Computed values

We ran r2SCAN on the (2 0 -1) surface plane of Cu2FNb7O20Tc (Cm, #8) and found that its surface energy γ is 0.89 J m⁻².